Calculated properties

Q: What does r2SCAN give for NaMgPO4 (space group I-4)?
A: The net moment per formula unit is 0.00 μB.

Task: estimate the r²SCAN+rVV10 result for Ta3Ir3Bi2 (space group P21/c).
Answer: total magnetic moment 0.00 μB per formula unit

Q: What does r2SCAN give for Ba6Mg20In3 (space group R-3m)?
A: The total spin moment is 0.78 μB per formula unit.

Q: What does HSE06 give for Cs2RuF2I2Br2 (space group Fmmm) (remark: another spin order may be lower)?
A: The magnetic moment is 2.00 μB per formula unit.

Task: estimate the r2SCAN result for tetragonal β-Bi2O3.
Answer: total magnetic moment 0.00 μB per formula unit

Task: estimate the PBEsol+SOC result for L10 MnNi.
Answer: net moment 0.00 μB/formula unit

Q: What does r2SCAN give for TiNbN2 (space group Pmmn)?
A: The total magnetic moment is 0.00 μB per formula unit.

Task: estimate the r2SCAN result for ScRh6Si3P (space group P-6m2).
Answer: magnetic moment 0.00 μB per formula unit

Task: estimate the r2SCAN result for LaY2Rh (space group Pnma).
Answer: magnetic moment 0.42 μB/formula unit

Task: estimate the r2SCAN result for RbCu(CO3)2 (space group R-3).
Answer: net moment 2.0 μB/formula unit

Q: What does r2SCAN give for Ta2GeB (space group P63/mmc)?
A: The total magnetic moment is 0.00 μB/formula unit.

Task: estimate the r²SCAN+rVV10 result for V2MoS6 (space group P63/mcm) (remark: the magnetic order is undecided).
Answer: magnetic moment per formula unit 1.58 μB

Q: What does r²SCAN+rVV10 give for Ba2ZnPuS5 (space group Cmc21)?
A: The magnetic moment is 4.00 μB per formula unit.

Q: What does r2SCAN give for K3BN2 (space group P21/c)?
A: The net magnetisation per formula unit is 0.00 μB.

Task: estimate the r2SCAN result for Y4MgCo (space group F-43m).
Answer: magnetic moment 0.00 μB per formula unit

Q: What does r2SCAN give for Ti2Co3Ga (space group P-3m1)?
A: The net magnetisation per formula unit is 2.00 μB.